Simulation summary

r²SCAN+D3(BJ)-ATM run on Zn5MgO6 [P-3m1], at p = 6 GPa finished: volume = 9 Å3/atom
r²SCAN run on Ga4Au3PtLa2 [P-4m2] finished: width of the hyperbolic frequency range = 0.00 eV, mean imaginary part of the interband dielectric function from 800 to 2500 nm = 40